{"formula": "Mn2Ni3AlS8", "sg": "R-3m, no. 166", "xc": "r2SCAN meta-GGA", "conventional cell volume (hexagonal axes) [Å³]": 714.1, "number of atoms in the cell": 42}
{"formula": "NaAuSe", "sg": "P4/nmm, no. 129", "xc": "PET-MAD-S 1.6 (machine-learned potential)", "conventional cell volume [Å³]": 131.7, "number of atoms in the cell": 6}
{"formula": "V4TcAs4", "sg": "I4/m, no. 87", "xc": "r2SCAN meta-GGA", "conventional cell volume [Å³]": 279.5, "number of formula units Z": 2}
{"formula": "PtPd", "sg": "P-6m2", "xc": "EAM (force field)", "conventional cell volume (2 atoms) [Å³]": 29.76}
{"formula": "Sr3WO6", "sg": "P21/c", "xc": "r2SCAN+rVV10", "conventional cell volume (Z = 2) [Å³]": 292.0}
{"formula": "RbHgI6", "sg": "C2/m, no. 12", "xc": "r2SCAN+rVV10", "conventional cell volume (16 atoms) [Å³]": 741.0}
{"formula": "BaCa2LaIr", "sg": "P4/mmm, no. 123", "xc": "DFT (PBEsol)", "conventional cell volume [Å³]": 180.5, "number of formula units Z": 1}
{"formula": "ThSi2-type yttrium disilicide", "xc": "DFT (PBEsol)", "conventional cell volume [Å³]": 224.5, "number of atoms in the cell": 12}
{"formula": "SnPbSi6", "sg": "R3m, no. 160", "xc": "GFN1-xTB (tight binding)", "conventional cell volume (hexagonal axes, 24 atoms) [Å³]": 591.1}
{"formula": "LuScBiTe", "sg": "P1, no. 1", "xc": "HSE06 hybrid DFT", "conventional cell volume (Z = 3) [Å³]": 329.0, "volume per atom [Å³]": 27.42}
{"formula": "La2PdGa", "sg": "Pmmn, no. 59", "xc": "r2SCAN meta-GGA", "conventional cell volume (Z = 4) [Å³]": 428.5}
{"formula": "Ti6ZnAl", "sg": "P-6m2", "xc": "DFT (PBE)", "conventional cell volume (Z = 1) [Å³]": 132.2}